[r²SCAN+U] rhombohedral Cu3Fe2MgO8 [R-3m]: wavelength (dip in reflectance) = 680 nm, reflectance (dip in reflectance) = 20 %